Simulation summary

At the r2SCAN+rVV10 level, Ge2TeS6 (P2) shows a unit cell volume (9 atoms) of 230.1 Å³ and a volume per atom of 25.57 Å³.

At the PET-MAD-S 1.6 (machine-learned potential) level, AsGaAlP3 (Imm2) shows a unit cell volume of 262.5 Å³ and a number of formula units Z of 2.

At the r2SCAN+rVV10 level, Zn3TeS2 (Cc) shows a unit cell volume of 527.5 Å³, a number of formula units Z of 4 and a volume per atom of 21.98 Å³.

At the LDA level, CaSbS3 (R-3) shows a unit cell volume (hexagonal axes, Z = 6) of 734.1 Å³ and a volume per atom of 24.47 Å³.

At the optB86b-vdW level, NaInTe2 (sodium indium telluride) (I4/mcm) shows a unit cell volume of 492.2 Å³ and a number of atoms in the cell of 16.

According to PET-OMat-S (machine-learned potential), InGa2N2Sb (Imm2) has a unit cell volume of 213.2 Å³ and a number of formula units Z of 2.

At the r2SCAN level, TaVP2 (tantalum vanadium phosphide) (C2) shows a unit cell volume (24 atoms) of 350.5 Å³ and a volume per atom of 14.60 Å³.

According to r2SCAN+U, AlCr4O12 (aluminum chromium oxide) (R3c) has a unit cell volume (hexagonal axes, Z = 6) of 1497 Å³.

According to r2SCAN, intermetallic UMnAl (Imma) has a unit cell volume (12 atoms) of 208.4 Å³ and a volume per atom of 17.37 Å³.

At the HSE06 level, CdHg3S2Te2 (Amm2) shows a unit cell volume of 486.1 Å³ and a number of formula units Z of 2.

According to r2SCAN, ScMgSb (scandium magnesium antimonide) (P4/nmm) has a unit cell volume of 143.7 Å³, a number of atoms in the cell of 6 and a volume per atom of 23.95 Å³.

According to revPBE, Pb2ZnS2Se (P3m1) has a unit cell volume of 161.8 Å³ and a number of atoms in the cell of 6.

At the HSE12s+SOC level, intermetallic TaIr3Al2 (P4/mmm) shows a unit cell volume (6 atoms) of 83.82 Å³.

At the r2SCAN level, B4P3Sb (P3m1) shows a unit cell volume of 105.6 Å³, a number of formula units Z of 1 and a volume per atom of 13.20 Å³.

At the LDA level, In3Ga2As5 (indium gallium arsenide) (R3m) shows a unit cell volume (hexagonal axes) of 772.5 Å³ and a number of atoms in the cell of 30.

According to r2SCAN, MgZr3N (magnesium zirconium nitride) (Pmn2_1) has a unit cell volume (10 atoms) of 188.3 Å³.